First-principles data

r2SCAN+U gives Cr2(SO4)3 (chromic sulfate) (space group R-3) a u_rms,∥c(Cr, 298 K) of 0.068 angstrom, a root mean square atomic displacement (Cr, ⊥ c, 298 K) of 0.067 angstrom, a u_rms,∥c(S, 298 K) of 0.072 angstrom, a root mean square atomic displacement (S, ⊥ c, 298 K) of 0.068 angstrom, a u_rms,∥c(O, 298 K) of 0.108 angstrom and a root mean square atomic displacement (O, ⊥ c, 298 K) of 0.100 angstrom.
r²SCAN gives KNaPrTaO5 (space group P4/nmm) a u_rms,∥c(Ta, 298 K) of 0.066 angstrom, a root mean square atomic displacement (Ta, ⊥ c, 298 K) of 0.069 angstrom, a u_rms,∥c(O, 298 K) of 0.109 angstrom and a root mean square atomic displacement (O, ⊥ c, 298 K) of 0.091 angstrom.
r²SCAN gives RhPO4 (rhodium phosphate) (space group Imma) a root-mean-square displacement of oxygen atoms along a at 298 K of 0.084 angstrom, an rms displacement of O along the b axis at 298 K of 0.074 angstrom and a u_rms,∥c(O, 298 K) of 0.077 angstrom.
r2SCAN+rVV10 gives AlPSe (space group C2/m) a root-mean-square displacement of aluminum atoms along a at 298 K of 0.140 angstrom, an rms displacement of Al along the b axis at 298 K of 0.099 angstrom, a u_rms,∥c(Al, 298 K) of 0.123 angstrom, a root-mean-square displacement of phosphorus atoms along a at 298 K of 0.158 angstrom, an rms displacement of P along the b axis at 298 K of 0.106 angstrom and a u_rms,∥c(P, 298 K) of 0.121 angstrom.
r2SCAN+U gives MgNiCo3O8 (space group R-3m) a u_rms,∥c(O, 298 K) of 0.078 angstrom and a root mean square atomic displacement (O, ⊥ c, 298 K) of 0.073 angstrom.
r2SCAN+U gives FeTi2O2(PO4)2 (space group P2_1/c) a root-mean-square displacement of iron atoms along a at 298 K of 0.089 angstrom, an rms displacement of Fe along the b axis at 298 K of 0.075 angstrom, a u_rms,∥c(Fe, 298 K) of 0.086 angstrom, a root-mean-square displacement of titanium atoms along a at 298 K of 0.075 angstrom, an rms displacement of Ti along the b axis at 298 K of 0.071 angstrom and a u_rms,∥c(Ti, 298 K) of 0.074 angstrom.
r2SCAN+rVV10 predicts that Pb2Cu3O2(NO3)2(SeO3)2 (space group Cmc2_1) has a root-mean-square displacement of lead atoms along a at 298 K of 0.119 angstrom, an rms displacement of Pb along the b axis at 298 K of 0.107 angstrom, a u_rms,∥c(Pb, 298 K) of 0.099 angstrom, a root-mean-square displacement of copper atoms along a at 298 K of 0.106 angstrom, an rms displacement of Cu along the b axis at 298 K of 0.100 angstrom and a u_rms,∥c(Cu, 298 K) of 0.099 angstrom.
r²SCAN gives MgO (magnesium oxide) (space group P6_3/mmc) a u_rms,∥c(Mg, 298 K) of 0.064 angstrom, a root mean square atomic displacement (Mg, ⊥ c, 298 K) of 0.064 angstrom, a u_rms,∥c(O, 298 K) of 0.063 angstrom and a root mean square atomic displacement (O, ⊥ c, 298 K) of 0.064 angstrom.
r²SCAN gives Ca2YW2O8(AsO4) (space group I4_1/a) a u_rms,∥c(Ca, 298 K) of 0.087 angstrom, a root mean square atomic displacement (Ca, ⊥ c, 298 K) of 0.085 angstrom, a u_rms,∥c(Y, 298 K) of 0.065 angstrom, a root mean square atomic displacement (Y, ⊥ c, 298 K) of 0.071 angstrom, a u_rms,∥c(W, 298 K) of 0.079 angstrom and a root mean square atomic displacement (W, ⊥ c, 298 K) of 0.068 angstrom.
r²SCAN predicts that AgAuSe4 (space group P2/c) has a root-mean-square displacement of silver atoms along a at 298 K of 0.150 angstrom, an rms displacement of Ag along the b axis at 298 K of 0.177 angstrom, a u_rms,∥c(Ag, 298 K) of 0.160 angstrom, a root-mean-square displacement of gold atoms along a at 298 K of 0.098 angstrom, an rms displacement of Au along the b axis at 298 K of 0.118 angstrom and a u_rms,∥c(Au, 298 K) of 0.095 angstrom.
r²SCAN gives LiZn(SO4)F (lithium zinc fluorosulfate) (space group Pnma) a root-mean-square displacement of sulfur atoms along a at 298 K of 0.086 angstrom, an rms displacement of S along the b axis at 298 K of 0.075 angstrom, a u_rms,∥c(S, 298 K) of 0.090 angstrom, a root-mean-square displacement of oxygen atoms along a at 298 K of 0.120 angstrom, an rms displacement of O along the b axis at 298 K of 0.112 angstrom and a u_rms,∥c(O, 298 K) of 0.114 angstrom.
r2SCAN+U predicts that Sr2LaMoO6 (space group P2_1/c) has a root-mean-square displacement of strontium atoms along a at 298 K of 0.093 angstrom, an rms displacement of Sr along the b axis at 298 K of 0.090 angstrom, a u_rms,∥c(Sr, 298 K) of 0.102 angstrom, a root-mean-square displacement of lanthanum atoms along a at 298 K of 0.082 angstrom, an rms displacement of La along the b axis at 298 K of 0.075 angstrom and a u_rms,∥c(La, 298 K) of 0.088 angstrom.
r²SCAN gives Zr2Pt2AlBi (space group I-42d) a u_rms,∥c(Bi, 298 K) of 0.069 angstrom and a root mean square atomic displacement (Bi, ⊥ c, 298 K) of 0.067 angstrom.
r2SCAN+U gives MnP2O6 (manganese(II) metaphosphate) (space group C2/c) a root-mean-square displacement of manganese atoms along a at 298 K of 0.097 angstrom, an rms displacement of Mn along the b axis at 298 K of 0.088 angstrom, a u_rms,∥c(Mn, 298 K) of 0.103 angstrom, a root-mean-square displacement of phosphorus atoms along a at 298 K of 0.091 angstrom, an rms displacement of P along the b axis at 298 K of 0.083 angstrom and a u_rms,∥c(P, 298 K) of 0.101 angstrom.
r2SCAN+U predicts that AgCoIrF6 (space group P-31c) has a u_rms,∥c(F, 298 K) of 0.168 angstrom and a root mean square atomic displacement (F, ⊥ c, 298 K) of 0.132 angstrom.
r2SCAN+rVV10 predicts that Sr2GeTe2S2 (space group P2_1/m) has a root-mean-square displacement of strontium atoms along a at 298 K of 0.125 angstrom, an rms displacement of Sr along the b axis at 298 K of 0.130 angstrom, a u_rms,∥c(Sr, 298 K) of 0.103 angstrom, a root-mean-square displacement of germanium atoms along a at 298 K of 0.101 angstrom, an rms displacement of Ge along the b axis at 298 K of 0.103 angstrom and a u_rms,∥c(Ge, 298 K) of 0.100 angstrom.
r2SCAN+rVV10 gives AlTe (aluminum monotelluride) (space group P6_3/mmc) a u_rms,∥c(Al, 298 K) of 0.126 angstrom, a root mean square atomic displacement (Al, ⊥ c, 298 K) of 0.117 angstrom, a u_rms,∥c(Te, 298 K) of 0.131 angstrom and a root mean square atomic displacement (Te, ⊥ c, 298 K) of 0.107 angstrom.
r2SCAN+U gives NiRhTaO6 (space group P4_2nm) a u_rms,∥c(O, 298 K) of 0.068 angstrom and a root mean square atomic displacement (O, ⊥ c, 298 K) of 0.076 angstrom.
r²SCAN predicts that Ca3Pd2 (space group R-3) has a u_rms,∥c(Ca, 298 K) of 0.116 angstrom, a root mean square atomic displacement (Ca, ⊥ c, 298 K) of 0.116 angstrom, a u_rms,∥c(Pd, 298 K) of 0.121 angstrom and a root mean square atomic displacement (Pd, ⊥ c, 298 K) of 0.128 angstrom.
r2SCAN+U predicts that MgMnSnO4 (space group Imma) has a root-mean-square displacement of tin atoms along a at 298 K of 0.067 angstrom, an rms displacement of Sn along the b axis at 298 K of 0.054 angstrom, a u_rms,∥c(Sn, 298 K) of 0.061 angstrom, a root-mean-square displacement of oxygen atoms along a at 298 K of 0.078 angstrom, an rms displacement of O along the b axis at 298 K of 0.073 angstrom and a u_rms,∥c(O, 298 K) of 0.074 angstrom.
r2SCAN+rVV10 predicts that CdAlAsSe (space group R3m) has a u_rms,∥c(Cd, 298 K) of 0.115 angstrom, a root mean square atomic displacement (Cd, ⊥ c, 298 K) of 0.141 angstrom, a u_rms,∥c(Al, 298 K) of 0.102 angstrom, a root mean square atomic displacement (Al, ⊥ c, 298 K) of 0.099 angstrom, a u_rms,∥c(As, 298 K) of 0.103 angstrom and a root mean square atomic displacement (As, ⊥ c, 298 K) of 0.093 angstrom.
r2SCAN+rVV10 gives 1T-ZrSe2 (space group P-3m1) a u_rms,∥c(Zr, 298 K) of 0.127 angstrom, a root mean square atomic displacement (Zr, ⊥ c, 298 K) of 0.085 angstrom, a u_rms,∥c(Se, 298 K) of 0.100 angstrom and a root mean square atomic displacement (Se, ⊥ c, 298 K) of 0.092 angstrom.
r²SCAN predicts that alpha-caesium molybdate has a root-mean-square displacement of cesium atoms along a at 298 K of 0.148 angstrom, an rms displacement of Cs along the b axis at 298 K of 0.180 angstrom, a u_rms,∥c(Cs, 298 K) of 0.168 angstrom, a root-mean-square displacement of molybdenum atoms along a at 298 K of 0.125 angstrom, an rms displacement of Mo along the b axis at 298 K of 0.143 angstrom and a u_rms,∥c(Mo, 298 K) of 0.131 angstrom.
r²SCAN gives monoclinic rubidium molybdate a root-mean-square displacement of rubidium atoms along a at 298 K of 0.146 angstrom, an rms displacement of Rb along the b axis at 298 K of 0.160 angstrom, a u_rms,∥c(Rb, 298 K) of 0.140 angstrom, a root-mean-square displacement of molybdenum atoms along a at 298 K of 0.121 angstrom, an rms displacement of Mo along the b axis at 298 K of 0.128 angstrom and a u_rms,∥c(Mo, 298 K) of 0.118 angstrom.
r2SCAN+rVV10 predicts that CrAsS3 (space group Pnma) has a root-mean-square displacement of sulfur atoms along a at 298 K of 0.116 angstrom, an rms displacement of S along the b axis at 298 K of 0.083 angstrom and a u_rms,∥c(S, 298 K) of 0.105 angstrom.
r2SCAN+U predicts that NiGaO3 (space group P-1) has a root-mean-square displacement of oxygen atoms along a at 298 K of 0.065 angstrom, an rms displacement of O along the b axis at 298 K of 0.064 angstrom and a u_rms,∥c(O, 298 K) of 0.067 angstrom.
r²SCAN predicts that melilite-type Ba2MgGe2O7 has a u_rms,∥c(Ba, 298 K) of 0.091 angstrom, a root mean square atomic displacement (Ba, ⊥ c, 298 K) of 0.093 angstrom, a u_rms,∥c(Mg, 298 K) of 0.092 angstrom, a root mean square atomic displacement (Mg, ⊥ c, 298 K) of 0.080 angstrom, a u_rms,∥c(Ge, 298 K) of 0.074 angstrom and a root mean square atomic displacement (Ge, ⊥ c, 298 K) of 0.077 angstrom.
r2SCAN+U predicts that NiV2Te2O10 (space group P-1) has a root-mean-square displacement of nickel atoms along a at 298 K of 0.072 angstrom, an rms displacement of Ni along the b axis at 298 K of 0.075 angstrom, a u_rms,∥c(Ni, 298 K) of 0.072 angstrom, a root-mean-square displacement of vanadium atoms along a at 298 K of 0.070 angstrom, an rms displacement of V along the b axis at 298 K of 0.067 angstrom and a u_rms,∥c(V, 298 K) of 0.068 angstrom.
r²SCAN gives wurtz-stannite Cu2FeSiS4 a root-mean-square displacement of silicon atoms along a at 298 K of 0.084 angstrom, an rms displacement of Si along the b axis at 298 K of 0.085 angstrom, a u_rms,∥c(Si, 298 K) of 0.083 angstrom, a root-mean-square displacement of sulfur atoms along a at 298 K of 0.092 angstrom, an rms displacement of S along the b axis at 298 K of 0.091 angstrom and a u_rms,∥c(S, 298 K) of 0.089 angstrom.
r²SCAN gives Gd3RuO7 (space group Cmc2_1) a root-mean-square displacement of gadolinium atoms along a at 298 K of 0.069 angstrom, an rms displacement of Gd along the b axis at 298 K of 0.088 angstrom, a u_rms,∥c(Gd, 298 K) of 0.067 angstrom, a root-mean-square displacement of ruthenium atoms along a at 298 K of 0.053 angstrom, an rms displacement of Ru along the b axis at 298 K of 0.071 angstrom and a u_rms,∥c(Ru, 298 K) of 0.051 angstrom.
r²SCAN gives KSbClF3 (space group Pbca) a root-mean-square displacement of chlorine atoms along a at 298 K of 0.153 angstrom, an rms displacement of Cl along the b axis at 298 K of 0.169 angstrom, a u_rms,∥c(Cl, 298 K) of 0.174 angstrom, a root-mean-square displacement of fluorine atoms along a at 298 K of 0.159 angstrom, an rms displacement of F along the b axis at 298 K of 0.166 angstrom and a u_rms,∥c(F, 298 K) of 0.186 angstrom.
r²SCAN gives AgCuHgSiSe4 (space group I-4) a u_rms,∥c(Ag, 298 K) of 0.194 angstrom, a root mean square atomic displacement (Ag, ⊥ c, 298 K) of 0.171 angstrom, a u_rms,∥c(Cu, 298 K) of 0.152 angstrom, a root mean square atomic displacement (Cu, ⊥ c, 298 K) of 0.151 angstrom, a u_rms,∥c(Hg, 298 K) of 0.185 angstrom and a root mean square atomic displacement (Hg, ⊥ c, 298 K) of 0.165 angstrom.